First-principles data

[r2SCAN] CaPtTe in I41md, #109 (remark: doubtful: two programs disagree under PBEsol): unit-cell edge length c = 16.12 Å
[HSE06] Hg2Mg2SSe3 in P3m1, #156, -2% biaxial strain parallel to (10-10): unit-cell edge length c = 13.50 Å, ρ_calc = 5.631 g/cc, mean nearest-neighbour (NN) spacing = 2.549 Å, shortest S–neighbor distance in the first coordination shell = 2.440 Å, maximum distance from S to its first-shell neighbors = 2.578 Å, (10-10) out-of-plane strain = 2.117 %
[PBEsol] BiSbU in P4/nmm, #129, +3.6% biaxial strain parallel to (100): unit-cell edge length c = 8.956 Å, ρ_calc = 11.21 g/cc, mean nearest-neighbour (NN) spacing = 3.109 Å, shortest Bi–neighbor distance in the first coordination shell = 3.072 Å, maximum distance from Bi to its first-shell neighbors = 3.924 Å, (100) out-of-plane strain = -3.741 %
[r2SCAN] Li8N2Te in I41md, #109, Bi-for-Te substitution, 1 out of 4 (remark: doubtful): unit-cell edge length c = 10.23 Å
[r2SCAN] FeO3Tl in R-3, #148 (remark: doubtful: two programs disagree under PBEsol): unit-cell edge length c = 21.20 Å
[HSE06] Ag2I4Te in I4/m, #87, -1.6% biaxial strain parallel to (100): unit-cell edge length c = 7.742 Å, ρ_calc = 5.237 g/cc, mean nearest-neighbour (NN) spacing = 2.885 Å, shortest Ag–neighbor distance in the first coordination shell = 2.871 Å, maximum distance from Ag to its first-shell neighbors = 2.872 Å, (100) out-of-plane strain = 0.134 %
[r2SCAN] W2N (ditungsten nitride) in P63/mmc, #194, +4.5% biaxial strain parallel to (10-10): unit-cell edge length c = 10.79 Å, ρ_calc = 16.70 g/cc, mean nearest-neighbour (NN) spacing = 2.189 Å, shortest N–neighbor distance in the first coordination shell = 2.189 Å, maximum distance from N to its first-shell neighbors = 2.233 Å, (10-10) out-of-plane strain = -4.380 % [experiment: unstrained W2N (cubic, Fm-3m): density 17.7 g/cm³]
[HSE06+D3] γ-gallium selenide in R3m, #160, +1% axial strain in the [11-20] direction: unit-cell edge length c = 24.43 Å, ρ_calc = 4.915 g/cc, mean nearest-neighbour (NN) spacing = 2.453 Å, shortest Se–neighbor distance in the first coordination shell = 2.457 Å, maximum distance from Se to its first-shell neighbors = 2.465 Å [experiment: unstrained GaSe (hexagonal, P63/mmc): density 5.03 g/cm³; unstrained GaSe (hexagonal, c = 23.86 polytype, R3m): a = 3.74, c = 23.86 Å]